Calculated properties

[HSE] Li2Mg2SbAs (P4mm): conventional cell volume = 132.8 Å³, number of atoms in the cell = 6, volume per atom = 22.13 Å³
[r²SCAN] NiZnGe (#74): conventional cell volume (12 atoms) = 177.5 Å³
[r²SCAN] Ir₃Se₈ (#148): conventional cell volume (hexagonal axes, 33 atoms) = 654.7 Å³
[r2SCAN+rVV10] MnIr₂ (#139): conventional cell volume = 82.02 Å³, number of atoms in the cell = 6, volume per atom = 13.67 Å³
[SevenNet-0 (machine-learned potential)] AlTaO₄ (#36): conventional cell volume = 293.8 Å³, number of formula units Z = 4
[PET-OMAD-S (machine-learned potential)] Sr₄SeO₃ (#221): conventional cell volume (8 atoms) = 166.2 Å³, volume per atom = 20.78 Å³
[SevenNet-l3i5+D3(BJ) (machine-learned potential)] RbScZnCl₆ (#149): conventional cell volume = 256.4 Å³, number of formula units Z = 1
[GGA-PBEsol] TaSbO₅ (#107): conventional cell volume (14 atoms) = 259.6 Å³, volume per atom = 18.54 Å³
[r²SCAN] BeCdSi2As4 (I-4): conventional cell volume = 341.9 Å³, number of formula units Z = 2, volume per atom = 21.37 Å³
[HSE] Y₂Sc₂InN₅ (#71): conventional cell volume = 257.6 Å³, number of formula units Z = 2
[MACE-MPA-0 (machine-learned potential)] LaTiAl₂O₆ (#44): conventional cell volume = 207.0 Å³, number of formula units Z = 2
[SG4] LiZrRhSn (#216): conventional cell volume = 262.0 Å³, number of formula units Z = 4, volume per atom = 16.37 Å³
[PET-OMat-S (machine-learned potential)] bcc Cs: conventional cell volume (2 atoms) = 215.7 Å³
[r2SCAN+rVV10] Na4SrBi2 (R-3m): conventional cell volume (hexagonal axes, 21 atoms) = 650.2 Å³
[GGA-PBE] W2Al3 (I4/mmm): conventional cell volume (Z = 2) = 156.9 Å³
[r²SCAN] Ge₃SiO₈ (#25): conventional cell volume (24 atoms) = 214.8 Å³, volume per atom = 8.950 Å³